DFT results

- MgSb2Te4 (R-3m), temperature: 600, bands: hse06, carriers: holes, doping: 19: AMSET without the carriers' screening of phonons (r2SCAN's bands fitted to HSE06's, with spin-orbit coupling) thermoelectric power from AMSET for 10¹⁹ holes/cm³ at 600 K 275 uV/K, peak thermoelectric power factor (PF) for holes calculated with AMSET at 600 K 19.4 μW/(cm K²), maximum p-type power factor along the best axis at 600 K from AMSET 21.1 μW/(cm K²), p-type power factor anisotropy at 600 K (AMSET, best-axis peak over worst-axis value at the same doping) 1.1, dimensionless figure of merit at 600 K, optimized over hole concentration, for an assumed phonon thermal conductivity 0.29